{"formula": "YSbF8", "sg": "P21/m", "case": "conduction electrons", "xc": "r²SCAN + SOC", "highest power factor over relaxation time (300 K) [×10¹⁰ W/(m K² s)]": 3.9, "highest power factor over relaxation time (600 K) [×10¹⁰ W/(m K² s)]": 10, "highest power factor over relaxation time (900 K) [×10¹⁰ W/(m K² s)]": 17}
{"formula": "Rb2AgPS4", "sg": "P-1", "case": "p-type carriers", "xc": "r²SCAN + SOC", "highest power factor over relaxation time (300 K) [×10¹⁰ W/(m K² s)]": 11, "highest power factor over relaxation time (600 K) [×10¹⁰ W/(m K² s)]": 13, "highest power factor over relaxation time (900 K) [×10¹⁰ W/(m K² s)]": 14}
{"formula": "powellite (CaMoO4)", "case": "conduction electrons", "xc": "r²SCAN + SOC", "highest power factor over relaxation time (300 K) [×10¹⁰ W/(m K² s)]": 6.6, "highest power factor over relaxation time (600 K) [×10¹⁰ W/(m K² s)]": 13, "highest power factor over relaxation time (900 K) [×10¹⁰ W/(m K² s)]": 16}
{"formula": "Ba2Ag2SbP", "sg": "P-6m2", "case": "conduction electrons", "xc": "HSE06 + SOC", "highest power factor over relaxation time (with a coefficient of at least 100 microvolt per K, 300 K) [×10¹⁰ W/(m K² s)]": 15}
{"formula": "Cd4SiS6", "sg": "Cc", "case": "p-type carriers", "xc": "HSE06 + SOC", "highest power factor over relaxation time (300 K) [×10¹⁰ W/(m K² s)]": 11, "highest power factor over relaxation time (600 K) [×10¹⁰ W/(m K² s)]": 27, "highest power factor over relaxation time (900 K) [×10¹⁰ W/(m K² s)]": 37}
{"formula": "AgBiZrS4", "sg": "Imma", "case": "p-type carriers", "xc": "HSE06 + SOC", "highest power factor over relaxation time (300 K) [×10¹⁰ W/(m K² s)]": 11, "highest power factor over relaxation time (600 K) [×10¹⁰ W/(m K² s)]": 29, "highest power factor over relaxation time (900 K) [×10¹⁰ W/(m K² s)]": 41}
{"formula": "Sc2S3", "sg": "C2/c", "case": "p-type carriers", "xc": "r²SCAN + SOC", "highest power factor over relaxation time (with a coefficient of at least 100 microvolt per K, 300 K) [×10¹⁰ W/(m K² s)]": 7.1}
{"formula": "GeAsSe", "sg": "Pnna", "case": "holes", "xc": "r²SCAN + SOC", "highest power factor over relaxation time (300 K) [×10¹⁰ W/(m K² s)]": 17, "highest power factor over relaxation time (600 K) [×10¹⁰ W/(m K² s)]": 22, "highest power factor over relaxation time (900 K) [×10¹⁰ W/(m K² s)]": 24}
{"formula": "Pb4Zr3TiO12", "sg": "I4mm", "case": "p-type carriers", "xc": "HSE06 + SOC", "highest power factor over relaxation time (300 K) [×10¹⁰ W/(m K² s)]": 7.0, "highest power factor over relaxation time (600 K) [×10¹⁰ W/(m K² s)]": 18, "highest power factor over relaxation time (900 K) [×10¹⁰ W/(m K² s)]": 32}
{"formula": "Cu2ZnSnS4", "sg": "I-42m", "case": "holes", "xc": "HSE06 + SOC", "highest power factor over relaxation time (with a coefficient of at least 100 microvolt per K, 300 K) [×10¹⁰ W/(m K² s)]": 15}
{"formula": "skutterudite RhAs3", "case": "p-type carriers", "xc": "r²SCAN + SOC", "remark": "The undoped crystal's own electrons and holes change the coefficient by 10 μV/K or more up to 10¹⁸ per cm³ at 300 K, up to 10¹⁹ at 600 K and up to 10¹⁹ at 900 K, and the second set's often at heavier doping and lower temperature too. Those values hang on the gap, and on giving electrons and holes the same relaxation time. r2SCAN can close a real gap. HSE06 gives these bands a gap of 0.04 eV", "highest power factor over relaxation time (300 K) [×10¹⁰ W/(m K² s)]": 1.1, "highest power factor over relaxation time (600 K) [×10¹⁰ W/(m K² s)]": 3.2, "highest power factor over relaxation time (900 K) [×10¹⁰ W/(m K² s)]": 5.7}
{"formula": "In4SiS4", "sg": "Cc", "case": "conduction electrons", "xc": "HSE06 + SOC", "highest power factor over relaxation time (300 K) [×10¹⁰ W/(m K² s)]": 14, "highest power factor over relaxation time (600 K) [×10¹⁰ W/(m K² s)]": 26, "highest power factor over relaxation time (900 K) [×10¹⁰ W/(m K² s)]": 32}
{"formula": "Hf2ZrNi4Bi4", "sg": "I-42m", "case": "conduction electrons", "xc": "HSE06 + SOC", "highest power factor over relaxation time (300 K) [×10¹⁰ W/(m K² s)]": 10, "highest power factor over relaxation time (600 K) [×10¹⁰ W/(m K² s)]": 35, "highest power factor over relaxation time (900 K) [×10¹⁰ W/(m K² s)]": 64}
{"formula": "MgZn2TeO6", "sg": "C2/c", "case": "conduction electrons", "xc": "HSE06 + SOC", "highest power factor over relaxation time (300 K) [×10¹⁰ W/(m K² s)]": 2.4, "highest power factor over relaxation time (600 K) [×10¹⁰ W/(m K² s)]": 6.5, "highest power factor over relaxation time (900 K) [×10¹⁰ W/(m K² s)]": 12}
{"formula": "IrBi2", "sg": "P21/c", "case": "conduction electrons", "xc": "r²SCAN + SOC", "remark": "The undoped crystal's own electrons and holes change the coefficient by 10 μV/K or more up to 10¹⁹ per cm³ at 300 K, up to 10²⁰ at 600 K and up to 10²⁰ at 900 K, and the second set's often at heavier doping and lower temperature too. Those values, of which some even have their sign reversed, hang on the overlap, and on giving electrons and holes the same relaxation time. HSE06 gives these bands a gap of 0.07 eV", "highest power factor over relaxation time (300 K) [×10¹⁰ W/(m K² s)]": 10, "highest power factor over relaxation time (600 K) [×10¹⁰ W/(m K² s)]": 37, "highest power factor over relaxation time (900 K) [×10¹⁰ W/(m K² s)]": 62}
{"formula": "Ag5PTe2S4", "sg": "Amm2", "case": "holes", "xc": "r²SCAN + SOC", "remark": "The undoped crystal's own electrons and holes change the coefficient by 10 μV/K or more up to 10²⁰ per cm³ at 300 K, up to 10²¹ at 600 K and up to 10²¹ at 900 K, and the second set's often at heavier doping and lower temperature too. Those values, of which some even have their sign reversed, hang on the overlap, and on giving electrons and holes the same relaxation time. r2SCAN can close a real gap. HSE06 gives these bands a gap of 0.16 eV", "highest power factor over relaxation time (300 K) [×10¹⁰ W/(m K² s)]": 42, "highest power factor over relaxation time (600 K) [×10¹⁰ W/(m K² s)]": 59, "highest power factor over relaxation time (900 K) [×10¹⁰ W/(m K² s)]": 45}
{"formula": "AgHfVO5", "sg": "C2/c", "case": "p-type carriers", "xc": "r²SCAN + SOC", "remark": "The holes are so heavy that they may hop rather than move in bands, which the calculation assumes", "highest power factor over relaxation time (300 K) [×10¹⁰ W/(m K² s)]": 9.7, "highest power factor over relaxation time (600 K) [×10¹⁰ W/(m K² s)]": 9.8, "highest power factor over relaxation time (900 K) [×10¹⁰ W/(m K² s)]": 8.4}
{"formula": "HgIn4As4Se", "sg": "R3m", "case": "holes", "xc": "r²SCAN + SOC", "remark": "The undoped crystal's own electrons and holes change the coefficient by 10 μV/K or more up to 10¹⁹ per cm³ at 300 K, up to 10¹⁹ at 600 K and up to 10²⁰ at 900 K, and the second set's often at heavier doping and lower temperature too. Those values, of which some even have their sign reversed, hang on the gap, and on giving electrons and holes the same relaxation time. r2SCAN can close a real gap", "highest power factor over relaxation time (600 K) [×10¹⁰ W/(m K² s)]": 20, "highest power factor over relaxation time (900 K) [×10¹⁰ W/(m K² s)]": 38}
{"formula": "brownmillerite Sr2In2O5", "sg": "Ima2", "case": "conduction electrons", "xc": "HSE06 + SOC", "highest power factor over relaxation time (300 K) [×10¹⁰ W/(m K² s)]": 2.4, "highest power factor over relaxation time (600 K) [×10¹⁰ W/(m K² s)]": 6.5, "highest power factor over relaxation time (900 K) [×10¹⁰ W/(m K² s)]": 12}
{"formula": "NaAuO2", "sg": "Cmcm", "case": "conduction electrons", "xc": "r²SCAN + SOC", "highest power factor over relaxation time (300 K) [×10¹⁰ W/(m K² s)]": 11, "highest power factor over relaxation time (600 K) [×10¹⁰ W/(m K² s)]": 31, "highest power factor over relaxation time (900 K) [×10¹⁰ W/(m K² s)]": 55}
{"formula": "GaC4N2H4Cl3", "sg": "C2/c", "case": "electrons", "xc": "r²SCAN + SOC", "highest power factor over relaxation time (300 K) [×10¹⁰ W/(m K² s)]": 6.1, "highest power factor over relaxation time (600 K) [×10¹⁰ W/(m K² s)]": 6.6, "highest power factor over relaxation time (900 K) [×10¹⁰ W/(m K² s)]": 5.7}
{"formula": "AgPtF5", "sg": "C2/c", "case": "conduction electrons", "xc": "HSE06 + SOC", "highest power factor over relaxation time (300 K) [×10¹⁰ W/(m K² s)]": 23, "highest power factor over relaxation time (600 K) [×10¹⁰ W/(m K² s)]": 36, "highest power factor over relaxation time (900 K) [×10¹⁰ W/(m K² s)]": 45}
{"formula": "Cd(CH4N2S)2(SCN)2", "sg": "P-1", "case": "p-type carriers", "xc": "r²SCAN + SOC", "remark": "The holes are so heavy that they may hop rather than move in bands, which the calculation assumes", "highest power factor over relaxation time (600 K) [×10¹⁰ W/(m K² s)]": 14}
{"formula": "C10H12O14Y2", "sg": "P-1", "case": "conduction electrons", "xc": "HSE06 + SOC", "remark": "The electrons are so heavy that they may hop rather than move in bands, which the calculation assumes", "highest power factor over relaxation time (300 K) [×10¹⁰ W/(m K² s)]": 0.48, "highest power factor over relaxation time (600 K) [×10¹⁰ W/(m K² s)]": 0.25, "highest power factor over relaxation time (900 K) [×10¹⁰ W/(m K² s)]": 0.17}
{"formula": "BaSr3Ti4O12", "sg": "P4/mmm", "case": "conduction electrons", "xc": "HSE06 + SOC", "highest power factor over relaxation time (with a coefficient of at least 100 microvolt per K, 300 K) [×10¹⁰ W/(m K² s)]": 21}
{"formula": "SrTe2", "sg": "I4/mcm", "case": "electrons", "xc": "r²SCAN + SOC", "remark": "The undoped crystal's own electrons and holes change the coefficient by 10 μV/K or more up to 10¹⁸ per cm³ at 600 K and up to 10¹⁹ at 900 K, and the second set's often at heavier doping and lower temperature too. Those values hang on the gap, and on giving electrons and holes the same relaxation time. r2SCAN usually makes a gap too narrow. HSE06 gives these bands a gap of 0.84 eV", "highest power factor over relaxation time (300 K) [×10¹⁰ W/(m K² s)]": 50, "highest power factor over relaxation time (600 K) [×10¹⁰ W/(m K² s)]": 120, "highest power factor over relaxation time (900 K) [×10¹⁰ W/(m K² s)]": 160}
{"formula": "La2OSeF2", "sg": "R-3m", "case": "p-type carriers", "xc": "HSE06 + SOC", "highest power factor over relaxation time (300 K) [×10¹⁰ W/(m K² s)]": 4.9, "highest power factor over relaxation time (600 K) [×10¹⁰ W/(m K² s)]": 12, "highest power factor over relaxation time (900 K) [×10¹⁰ W/(m K² s)]": 23}
{"formula": "ZnSn2O5", "sg": "Cmcm", "case": "conduction electrons", "xc": "r²SCAN + SOC", "highest power factor over relaxation time (300 K) [×10¹⁰ W/(m K² s)]": 2.0, "highest power factor over relaxation time (600 K) [×10¹⁰ W/(m K² s)]": 5.7, "highest power factor over relaxation time (900 K) [×10¹⁰ W/(m K² s)]": 10}
{"formula": "Li7Sn2", "sg": "Cmmm", "case": "conduction electrons", "xc": "r²SCAN + SOC", "remark": "The undoped crystal's own electrons and holes change the coefficient by 10 μV/K or more up to 10²¹ per cm³ at 300 K, up to 10²¹ at 600 K and up to 10²¹ at 900 K, and the second set's often at heavier doping and lower temperature too. Those values hang on the overlap, and on giving electrons and holes the same relaxation time. r2SCAN can close a real gap. HSE06 gives these bands no gap", "highest power factor over relaxation time (300 K) [×10¹⁰ W/(m K² s)]": 0.76, "highest power factor over relaxation time (600 K) [×10¹⁰ W/(m K² s)]": 1.4, "highest power factor over relaxation time (900 K) [×10¹⁰ W/(m K² s)]": 1.1}
{"formula": "GaTiSbO6", "sg": "P42nm", "case": "p-type carriers", "xc": "r²SCAN + SOC", "highest power factor over relaxation time (300 K) [×10¹⁰ W/(m K² s)]": 5.1, "highest power factor over relaxation time (600 K) [×10¹⁰ W/(m K² s)]": 13, "highest power factor over relaxation time (900 K) [×10¹⁰ W/(m K² s)]": 22}
{"formula": "BiInO4", "sg": "P2/c", "case": "electrons", "xc": "HSE06 + SOC", "highest power factor over relaxation time (300 K) [×10¹⁰ W/(m K² s)]": 1.7, "highest power factor over relaxation time (600 K) [×10¹⁰ W/(m K² s)]": 4.6, "highest power factor over relaxation time (900 K) [×10¹⁰ W/(m K² s)]": 8.2}
{"formula": "C2H5LiS", "sg": "P21/c", "case": "p-type carriers", "xc": "HSE06 + SOC", "highest power factor over relaxation time (300 K) [×10¹⁰ W/(m K² s)]": 16, "highest power factor over relaxation time (600 K) [×10¹⁰ W/(m K² s)]": 15, "highest power factor over relaxation time (900 K) [×10¹⁰ W/(m K² s)]": 13}